Calculated properties

According to r²SCAN, Cu2HgSiS4 (Pmn21) has a cell volume (Z = 2) of 307.5 Å³.

At the GGA-PBEsol level, SiC3 (P-4m2) shows a cell volume of 31.87 Å³ and a number of formula units Z of 1.

According to DFT-LDA, Sr2ZnAlIn2 (P1) has a cell volume of 149.7 Å³ and a number of atoms in the cell of 6.

According to r²SCAN, PdAsP (Cc) has a cell volume of 220.9 Å³, a number of atoms in the cell of 12 and a volume per atom of 18.41 Å³.

At the MACE-MPA-0 (machine-learned potential) level, Ta2WSi6 (C222) shows a cell volume (Z = 2) of 253.1 Å³ and a volume per atom of 14.06 Å³.

According to r2SCAN+rVV10, CsSe2 (C2/c) has a cell volume (Z = 4) of 422.2 Å³.

At the GGA-PBEsol level, HfTi2S3 (P-62c) shows a cell volume (Z = 2) of 182.3 Å³.

At the DFT-LDA level, Pd2NiSn (P4/mmm) shows a cell volume (Z = 1) of 57.54 Å³ and a volume per atom of 14.38 Å³.

At the r²SCAN level, CsNbN2 (Fd-3m) shows a cell volume (Z = 8) of 703.4 Å³.

According to HSE06+D3, Cu3ScAl2Se6 (C2) has a cell volume (24 atoms) of 536.2 Å³.

At the GGA-PBEsol level, RhCuSn3 (I4mm) shows a cell volume of 193.7 Å³ and a number of formula units Z of 2.

According to r²SCAN, Hf3CN2 (P-3m1) has a cell volume (6 atoms) of 71.40 Å³.